At the PET-OMat, harmonic (on a structure that the potential relaxed and DFT didn't) level, cubic MoTaBa$_2$O$_6$ (Fm$\bar{3}$m) (element: Mo) shows an upper edge divided by lower edge of the lowest-frequency gap in the phonon spectrum computed with a machine-learning force field (1 without a gap) of 1.26, an E$_{ZP}$ (ML potential) of 54.0 meV/atom, a S$_{vib}$ (298 K, MLIP) of 247 J/(mol K), a constant-volume heat capacity C$_V$ at 298 K (MLIP, harmonic approximation) of 206 J/(mol K), a centroid of the Mo partial VDOS from a machine-learned force field (MLFF) of 224 1/cm and an rms displacement of Mo along one axis at 298 K from a machine-learned potential of 0.051 Å. At the a learned potential, harmonic, on a structure that the potential relaxed and DFT didn't level, monoclinic CrCs$_2$O$_3$ (C2/c) shows an upper edge divided by lower edge of the lowest-frequency gap in the phonon spectrum computed with a machine-learning force field (1 without a gap) of 1.16, an E$_{ZP}$ (ML potential) of 51.2 meV/atom and a S$_{vib}$ (298 K, MLIP) of 178.8 J/(mol K). According to a learned potential, harmonic, on a structure that the potential relaxed and DFT didn't, BaSrHf2O6 (Cmcm) has an upper edge divided by lower edge of the lowest-frequency gap in the phonon spectrum computed with a machine-learning force field (1 without a gap) of 1.16, an E$_{ZP}$ (ML potential) of 54.6 meV/atom and a S$_{vib}$ (298 K, MLIP) of 247 J/(mol K). At the a learned potential, harmonic, on a structure that the potential relaxed and DFT didn't level, cubic ZrMg (Pm$\bar{3}$m) shows an upper edge divided by lower edge of the lowest-frequency gap in the phonon spectrum computed with a machine-learning force field (1 without a gap) of 1.59, an E$_{ZP}$ (ML potential) of 34.5 meV/atom and a S$_{vib}$ (298 K, MLIP) of 63.4 J/(mol K). According to a learned potential, harmonic, on a structure that the potential relaxed and DFT didn't, hexagonal BiPdBa$_2$S (P6$_3$/mmc) has an upper edge divided by lower edge of the lowest-frequency gap in the phonon spectrum computed with a machine-learning force field (1 without a gap) of 1, an E$_{ZP}$ (ML potential) of 19.1 meV/atom and a S$_{vib}$ (298 K, MLIP) of 231.0 J/(mol K). At the a learned potential, harmonic, on a structure that the potential relaxed and DFT didn't level, E-phase NiTiSi shows an upper edge divided by lower edge of the lowest-frequency gap in the phonon spectrum computed with a machine-learning force field (1 without a gap) of 1.26, an E$_{ZP}$ (ML potential) of 50.4 meV/atom and a S$_{vib}$ (298 K, MLIP) of 66.0 J/(mol K). According to a learned potential, harmonic, on a structure that the potential relaxed and DFT didn't, monoclinic YBC (C2/m) has an upper edge divided by lower edge of the lowest-frequency gap in the phonon spectrum computed with a machine-learning force field (1 without a gap) of 1.37, an E$_{ZP}$ (ML potential) of 83.6 meV/atom and a S$_{vib}$ (298 K, MLIP) of 52.2 J/(mol K). According to PET-MAD, harmonic (on a structure that the potential relaxed and DFT didn't), PdTa2S6 (C2/m) has an upper edge divided by lower edge of the lowest-frequency gap in the phonon spectrum computed with a machine-learning force field (1 without a gap) of 1, an E$_{ZP}$ (ML potential) of 43.0 meV/atom, a S$_{vib}$ (298 K, MLIP) of 248.4 J/(mol K) and a constant-volume heat capacity C$_V$ at 298 K (MLIP, harmonic approximation) of 198.9 J/(mol K). According to PET-OMAD, harmonic (on a structure that the potential relaxed and DFT didn't), tetragonal SnPb$_5$Na$_2$ (P4/mmm) has an upper edge divided by lower edge of the lowest-frequency gap in the phonon spectrum computed with a machine-learning force field (1 without a gap) of 1.63, an E$_{ZP}$ (ML potential) of 13.8 meV/atom, a S$_{vib}$ (298 K, MLIP) of 433.6 J/(mol K) and a constant-volume heat capacity C$_V$ at 298 K (MLIP, harmonic approximation) of 196.8 J/(mol K). At the PET-MAD, harmonic, on a structure that the potential relaxed and DFT didn't level, monoclinic ThBC (C2/m) shows an upper edge divided by lower edge of the lowest-frequency gap in the phonon spectrum computed with a machine-learning force field (1 without a gap) of 1.79, an E$_{ZP}$ (ML potential) of 73.4 meV/atom and a S$_{vib}$ (298 K, MLIP) of 65.1 J/(mol K). At the PET-OMat, harmonic, on a structure that the potential relaxed and DFT didn't level, rhombohedral Mn$_5$O$_8$ (R$\bar{3}$m) shows an upper edge divided by lower edge of the lowest-frequency gap in the phonon spectrum computed with a machine-learning force field (1 without a gap) of 1.02, an E$_{ZP}$ (ML potential) of 68.4 meV/atom and a S$_{vib}$ (298 K, MLIP) of 218 J/(mol K). According to PET-OMat, harmonic (on a structure that the potential relaxed and DFT didn't), tetragonal SnZrTh (I4/mmm) has an upper edge divided by lower edge of the lowest-frequency gap in the phonon spectrum computed with a machine-learning force field (1 without a gap) of 1, an E$_{ZP}$ (ML potential) of 20.3 meV/atom, a S$_{vib}$ (298 K, MLIP) of 129.6 J/(mol K) and a constant-volume heat capacity C$_V$ at 298 K (MLIP, harmonic approximation) of 72.9 J/(mol K). At the a learned potential, harmonic, on a structure that the potential relaxed and DFT didn't level, hexagonal LaI$_3$ (P6$_3$/m) shows an upper edge divided by lower edge of the lowest-frequency gap in the phonon spectrum computed with a machine-learning force field (1 without a gap) of 1, an E$_{ZP}$ (ML potential) of 16.5 meV/atom and a S$_{vib}$ (298 K, MLIP) of 192.4 J/(mol K). In experiments on LaI3 (orthorhombic, Cmcm), the standard entropy is 213 J/(mol K). At the PET-MAD, harmonic (on a structure that the potential relaxed and DFT didn't) level, tetragonal In$_4$CdRb$_2$As (P4mm) shows an upper edge divided by lower edge of the lowest-frequency gap in the phonon spectrum computed with a machine-learning force field (1 without a gap) of 1.1, an E$_{ZP}$ (ML potential) of 16.1 meV/atom, a S$_{vib}$ (298 K, MLIP) of 395.2 J/(mol K) and a constant-volume heat capacity C$_V$ at 298 K (MLIP, harmonic approximation) of 196.0 J/(mol K). At the PET-OMat, harmonic (on a structure that the potential relaxed and DFT didn't) level, tetragonal Fe$_2$Cu$_2$Sr$_3$O$_5$S$_2$ (I4/mmm) shows an upper edge divided by lower edge of the lowest-frequency gap in the phonon spectrum computed with a machine-learning force field (1 without a gap) of 1.02, an E$_{ZP}$ (ML potential) of 42.3 meV/atom, a S$_{vib}$ (298 K, MLIP) of 423 J/(mol K) and a constant-volume heat capacity C$_V$ at 298 K (MLIP, harmonic approximation) of 308 J/(mol K). According to PET-MAD, harmonic (on a structure that the potential relaxed and DFT didn't), trigonal Ni$_5$LaH$_4$ (P3m1) (element: H) has an upper edge divided by lower edge of the lowest-frequency gap in the phonon spectrum computed with a machine-learning force field (1 without a gap) of 1.06, an E$_{ZP}$ (ML potential) of 102.8 meV/atom, a S$_{vib}$ (298 K, MLIP) of 233 J/(mol K), a constant-volume heat capacity C$_V$ at 298 K (MLIP, harmonic approximation) of 158 J/(mol K), a centroid of the H partial VDOS from a machine-learned force field (MLFF) of 1159 1/cm and an rms displacement of H along one axis at 298 K from a machine-learned potential of 0.167 Å.